First-principles data

Within DFT-r2SCAN, ScPb2TaO6 [P4/mmm] is found to have a cell volume V (Z = 1) of 134.9 Å³.
Within DFT-HSE06, SrCaAg2P2 [P-3m1] is found to have a cell volume V of 133.2 Å³ and a number of atoms in the cell of 6.
Within DFT-PBE, EuSiO3 [P212121] is found to have a cell volume V of 294.8 Å³ and a number of formula units Z of 4.
SnSi [Pmma] was studied in DFT-PBE, where its cell volume V equals 220.4 Å³, its number of formula units Z equals 4 and its volume per atom equals 27.54 Å³.
B2 MgSc [Pm-3m] was studied in DFT-PBE, where its cell volume V (2 atoms) equals 46.55 Å³.
RbSrFeO3 [Cmce] was studied in PBE+U, where its cell volume V (Z = 8) equals 843.8 Å³.
CuSb [P63/mmc] was studied in r2SCAN+rVV10, where its cell volume V equals 76.00 Å³ and its number of atoms in the cell equals 4.
Within PET-OMat-S (machine-learned potential), HgZnSeTe [R3m] is found to have a cell volume V (hexagonal axes) of 361.1 Å³ and a number of formula units Z of 3.
Within rVV10, WMoS4 [Amm2] is found to have a cell volume V of 225.4 Å³ and a number of formula units Z of 2.
Within rVV10, Ba3Er2P4S16 [Pbcn] is found to have a cell volume V of 2499 Å³, a number of formula units Z of 4 and a volume per atom of 24.99 Å³.
WCu4Al [Cmmm] was studied in DFT-PBEsol, where its cell volume V equals 151.0 Å³ and its number of formula units Z equals 2.
Within DFT-r2SCAN, SrZr2O5 [P-62m] is found to have a cell volume V of 120.4 Å³, a number of atoms in the cell of 8 and a volume per atom of 15.05 Å³.
HfRhCuSi2 [I-4m2] was studied in DFT-HSE06, where its cell volume V (Z = 2) equals 145.3 Å³.
Fe3Cu [Pm-3m] was studied in EAM (force field), where its cell volume V equals 48.02 Å³ and its number of atoms in the cell equals 4.
Within DFT-PBEsol, Sr2ZrSnO6 [Amm2] is found to have a cell volume V (20 atoms) of 275.8 Å³.
NaGaO2 [P63/mmc] was studied in MACE-MPA-0 (machine-learned potential), where its cell volume V (8 atoms) equals 101.8 Å³ and its volume per atom equals 12.73 Å³.